{"formula": "ZnGaCrO4", "sg": "Imma", "xc": "hybrid DFT (HSE06)", "spin-alignment-induced bandgap narrowing in HSE06 [eV]": 0.20, "HSE06 band gap E_g for ferromagnetic ordering [eV]": 4.18}
{"formula": "RbCr(SO4)2", "sg": "P-3", "xc": "hybrid DFT (HSE06)", "spin-alignment-induced bandgap narrowing in HSE06 [eV]": 0.02, "HSE06 band gap E_g for ferromagnetic ordering [eV]": 5.02}